At the PBEsol+DMFT level, CoNiW2P4 (space group P-3m1) shows an electronic heat capacity coefficient of 7.760 mJ/(mol K²).
According to PBEsol+DMFT, HfZr2Ti2N5 (space group Immm, No. 71) has an electronic heat capacity coefficient of 10.42 mJ/(mol K²).
According to PBEsol+DMFT, Mn14FeCo (space group P4/mmm, No. 123) has an electronic heat capacity coefficient of 88.03 mJ/(mol K²).
At the PBEsol+DMFT level, Ni6SnSb (space group Fm-3m, No. 225) (superlattice with a 1 + 1 repeat) shows an electronic heat capacity coefficient of 11.872 mJ/(mol K²).
According to PBEsol+DMFT, a (100) slab of Ru5Ir4 (space group I4/mmm, No. 139) (8.0 Å thick film) has an electronic heat capacity coefficient of 39.114 mJ/(mol K²).
According to PBEsol+DMFT, a (11-20) slab of HfTi3Bi2P2 (space group P3m1, No. 156) (5.5 Å thick film) has an electronic heat capacity coefficient of 8.312 mJ/(mol K²).
According to PBEsol+DMFT, Mo2WAl (space group Fm-3m) has an electronic heat capacity coefficient of 9.304 mJ/(mol K²).
According to PBEsol+DMFT, CoIr3 (space group Pm-3m, No. 221) (biaxially strained by -1.2% in the (001) plane) has an electronic heat capacity coefficient of 16.752 mJ/(mol K²).
At the PBEsol+DMFT level, ZrMoZn4 (space group F-43m, No. 216) shows an electronic heat capacity coefficient of 6.018 mJ/(mol K²).
According to PBEsol+DMFT, HfTi2AlC4 (space group Pmmm, No. 47) (constrained to the HfZr2AlC4 lattice) has an electronic heat capacity coefficient of 7.008 mJ/(mol K²).
According to PBEsol+DMFT, LaTi2Ga2 (space group I4/mmm, No. 139) has an electronic heat capacity coefficient of 30.815 mJ/(mol K²).
At the PBEsol+DMFT level, a (010) slab of CaScNi2Al4 (space group Amm2, No. 38) (4.0 Å thick film) shows an electronic heat capacity coefficient of 13.064 mJ/(mol K²).
According to PBEsol+DMFT, Tl2CuCl2Br2 (space group I4/mmm, No. 139) (biaxially strained by +2% in the (110) plane, cell otherwise fixed) has an electronic heat capacity coefficient of 16.555 mJ/(mol K²).
At the PBEsol+DMFT level, VIrO4 (space group Cmmm, No. 65) shows an electronic heat capacity coefficient of 30.048 mJ/(mol K²).
At the PBEsol+DMFT level, Ti3RhMn2 (space group P4/mmm) shows an electronic heat capacity coefficient of 16.446 mJ/(mol K²).
At the PBEsol+DMFT level, Mg2RuGa (space group Imm2) shows an electronic heat capacity coefficient of 2.648 mJ/(mol K²).